Simulation summary

According to r²SCAN+U shifted to the HSE06 gap, NbFe3Sr3Si2O14 in P321, #150 has a long-wavelength limit of the optical refractive index n_∞ of 1.88, an ion-clamped dielectric constant of 3.52, a refractive index at a wavelength of 589 nm of 1.92, a long-wavelength birefringence of 0.063, a refractive-index anisotropy at 589 nm of 0.072 and an Abbe number of 27.

At the r²SCAN+rVV10 shifted to the HSE06 gap level, CeLaK2S4 in P2/m, #10 shows a long-wavelength limit of the optical refractive index n_∞ of 1.99, an ion-clamped dielectric constant of 3.98, a refractive index at a wavelength of 589 nm of 2.05, a long-wavelength birefringence of 0.099, a refractive-index anisotropy at 589 nm of 0.114 and an Abbe number of 25.

According to r²SCAN shifted to the HSE06 gap + spin-orbit coupling, Ca2NAt in P6_3/mmc, #194 has a long-wavelength limit of the optical refractive index n_∞ of 2.41, an ion-clamped dielectric constant of 5.81, a refractive index at a wavelength of 589 nm of 2.60, a long-wavelength birefringence of 0.072, a refractive-index anisotropy at 589 nm of 0.106 and a direct absorption onset at α = 1 μm⁻¹ of 2.78 eV.

According to r²SCAN shifted to the HSE06 gap, YSeF in Cmcm has a long-wavelength limit of the optical refractive index n_∞ of 2.17, an ion-clamped dielectric constant of 4.71, a refractive index at a wavelength of 589 nm of 2.27, a long-wavelength birefringence of 0.427, a refractive-index anisotropy at 589 nm of 0.529 and an Abbe number of 15.

According to r²SCAN shifted to the HSE06 gap, Os2LiCsO8 in C2/m, #12 has a long-wavelength limit of the optical refractive index n_∞ of 1.91, an ion-clamped dielectric constant of 3.66, a refractive index at a wavelength of 589 nm of 1.97, a long-wavelength birefringence of 0.136, a refractive-index anisotropy at 589 nm of 0.167 and a direct absorption onset at α = 1 μm⁻¹ of 1.84 eV.

At the r²SCAN+rVV10 shifted to the HSE06 gap level, NbSeCl in R3m, #160 shows a long-wavelength limit of the optical refractive index n_∞ of 3.18, an ion-clamped dielectric constant of 10.1, a refractive index at a wavelength of 589 nm of 4.07, a long-wavelength birefringence of 0.799, a refractive-index anisotropy at 589 nm of 1.556 and a direct absorption onset at α = 1 μm⁻¹ of 1.96 eV.

According to r²SCAN+rVV10 shifted to the HSE06 gap, SnRaK2Te4 in I-42m, #121 has a long-wavelength limit of the optical refractive index n_∞ of 2.53, an ion-clamped dielectric constant of 6.38, a refractive index at a wavelength of 589 nm of 2.95, a long-wavelength birefringence of 0.026, a refractive-index anisotropy at 589 nm of 0.004 and a direct absorption onset at α = 1 μm⁻¹ of 2.29 eV.

At the r²SCAN+rVV10 shifted to the HSE06 gap level, CH6LiN5O5 in P2_1/c, #14 shows a long-wavelength limit of the optical refractive index n_∞ of 1.63, an ion-clamped dielectric constant of 2.65, a refractive index at a wavelength of 589 nm of 1.66, a long-wavelength birefringence of 0.259, a refractive-index anisotropy at 589 nm of 0.277 and an Abbe number of 29.

According to r²SCAN+rVV10 shifted to the HSE06 gap, C4H6Cl2N2OV in P-1, #2 has a long-wavelength limit of the optical refractive index n_∞ of 1.70, an ion-clamped dielectric constant of 2.90, a refractive index at a wavelength of 589 nm of 1.73, a long-wavelength birefringence of 0.112, a refractive-index anisotropy at 589 nm of 0.113 and an Abbe number of 38.

According to r²SCAN+rVV10 shifted to the HSE06 gap, CsZnAlAs2 in Cmme has a long-wavelength limit of the optical refractive index n_∞ of 2.69, an ion-clamped dielectric constant of 7.23, a refractive index at a wavelength of 589 nm of 3.02, a long-wavelength birefringence of 0.249, a refractive-index anisotropy at 589 nm of 0.394 and a direct absorption onset at α = 1 μm⁻¹ of 2.41 eV.

According to r²SCAN+rVV10 shifted to the HSE06 gap, SnS2 in R-3m, #166 has a long-wavelength limit of the optical refractive index n_∞ of 2.45, an ion-clamped dielectric constant of 6.00, a refractive index at a wavelength of 589 nm of 2.59, a long-wavelength birefringence of 0.202, a refractive-index anisotropy at 589 nm of 0.244 and a direct absorption onset at α = 1 μm⁻¹ of 2.81 eV. Experiment gives SnS2 (CdI2 type, P-3m1) a size of the birefringence of 0.69 (single crystal, at 690 nm). Experiment gives SnS2 (P-3m1) a refractive index of 2.16 (along c) and an electronic permittivity of 7.6 (in the basal plane, infrared reflectivity).

At the r²SCAN+rVV10 shifted to the HSE06 gap level, In2ZnTe2Se2 in P1, #1 shows a long-wavelength limit of the optical refractive index n_∞ of 2.80, an ion-clamped dielectric constant of 7.83, a refractive index at a wavelength of 589 nm of 3.23, a long-wavelength birefringence of 0.095, a refractive-index anisotropy at 589 nm of 0.090 and a direct absorption onset at α = 1 μm⁻¹ of 1.77 eV.

At the r²SCAN+rVV10 shifted to the HSE06 gap level, SrP2S6 in C2/c, #15 shows a long-wavelength limit of the optical refractive index n_∞ of 2.31, an ion-clamped dielectric constant of 5.33, a refractive index at a wavelength of 589 nm of 2.43, a long-wavelength birefringence of 0.043, a refractive-index anisotropy at 589 nm of 0.057 and an Abbe number of 14.

At the r²SCAN+rVV10 shifted to the HSE06 gap level, C12H2F8N2S4 in P21/c shows a long-wavelength limit of the optical refractive index n_∞ of 1.89, an ion-clamped dielectric constant of 3.57, a refractive index at a wavelength of 589 nm of 1.96, a long-wavelength birefringence of 0.204, a refractive-index anisotropy at 589 nm of 0.251 and an Abbe number of 16.

At the r²SCAN+rVV10 shifted to the HSE06 gap level, C3H5F5O2S in P21/c shows a long-wavelength limit of the optical refractive index n_∞ of 1.52, an ion-clamped dielectric constant of 2.32, a refractive index at a wavelength of 589 nm of 1.53, a long-wavelength birefringence of 0.075, a refractive-index anisotropy at 589 nm of 0.077 and an Abbe number of 79.

At the r²SCAN shifted to the HSE06 gap level, EuHBr in P4/nmm, #129 shows a long-wavelength limit of the optical refractive index n_∞ of 2.05, an ion-clamped dielectric constant of 4.21, a refractive index at a wavelength of 589 nm of 2.16, a long-wavelength birefringence of 0.031, a refractive-index anisotropy at 589 nm of 0.052 and a direct absorption onset at α = 1 μm⁻¹ of 2.58 eV.

At the r²SCAN+U shifted to the HSE06 gap level, Cr3Mn2Co3O16 in Cm, #8 shows a long-wavelength limit of the optical refractive index n_∞ of 2.75, an ion-clamped dielectric constant of 7.55, a refractive index at a wavelength of 589 nm of 3.20, a long-wavelength birefringence of 0.211, a refractive-index anisotropy at 589 nm of 0.323 and a direct absorption onset at α = 1 μm⁻¹ of 2.10 eV.

According to r²SCAN+rVV10 shifted to the HSE06 gap, SnMg4Se6 in Cc, #9 has a long-wavelength limit of the optical refractive index n_∞ of 2.35, an ion-clamped dielectric constant of 5.52, a refractive index at a wavelength of 589 nm of 2.52, a long-wavelength birefringence of 0.135, a refractive-index anisotropy at 589 nm of 0.190 and a direct absorption onset at α = 1 μm⁻¹ of 2.74 eV.

At the r²SCAN shifted to the HSE06 gap + spin-orbit coupling level, ZnAt2 in P42/nmc shows a long-wavelength limit of the optical refractive index n_∞ of 2.45, an ion-clamped dielectric constant of 6.00, a refractive index at a wavelength of 589 nm of 2.67, a long-wavelength birefringence of 0.008, a refractive-index anisotropy at 589 nm of 0.004 and a direct absorption onset at α = 1 μm⁻¹ of 1.45 eV.

According to r²SCAN shifted to the HSE06 gap, CoNa5O2S in P4/mmm, #123 has a long-wavelength limit of the optical refractive index n_∞ of 1.81, an ion-clamped dielectric constant of 3.28, a refractive index at a wavelength of 589 nm of 1.90, a long-wavelength birefringence of 0.093, a refractive-index anisotropy at 589 nm of 0.164 and an Abbe number of 8.4.

According to r²SCAN+rVV10 shifted to the HSE06 gap, Bi2MgSr2 in Cmc2_1, #36 has a long-wavelength limit of the optical refractive index n_∞ of 3.23, an ion-clamped dielectric constant of 10.4, a refractive index at a wavelength of 589 nm of 4.16, a long-wavelength birefringence of 0.033, a refractive-index anisotropy at 589 nm of 0.334 and a direct absorption onset at α = 1 μm⁻¹ of 1.13 eV.

At the r²SCAN+rVV10 shifted to the HSE06 gap level, K2Sc2ZrSe6 in C2/m shows a long-wavelength limit of the optical refractive index n_∞ of 2.51, an ion-clamped dielectric constant of 6.30, a refractive index at a wavelength of 589 nm of 2.84, a long-wavelength birefringence of 0.296, a refractive-index anisotropy at 589 nm of 0.532 and a direct absorption onset at α = 1 μm⁻¹ of 2.57 eV.

At the r²SCAN+rVV10 shifted to the HSE06 gap level, SnBa4I4 in C2/m, #12 shows a long-wavelength limit of the optical refractive index n_∞ of 2.58, an ion-clamped dielectric constant of 6.65, a refractive index at a wavelength of 589 nm of 1.97, a long-wavelength birefringence of 0.225, a refractive-index anisotropy at 589 nm of 0.411 and a direct absorption onset at α = 1 μm⁻¹ of 0.67 eV.

At the r²SCAN shifted to the HSE06 gap level, Gd2BiAuO6 in P-1 shows a long-wavelength limit of the optical refractive index n_∞ of 2.36, an ion-clamped dielectric constant of 5.56, a refractive index at a wavelength of 589 nm of 2.58, a long-wavelength birefringence of 0.349, a refractive-index anisotropy at 589 nm of 0.655 and a direct absorption onset at α = 1 μm⁻¹ of 2.21 eV.